formula & space group & method & average interband ε₂ between 800 and 2500 nm \\
\hline
LaScTiIr2 & I-4m2 & r2SCAN & 36 \\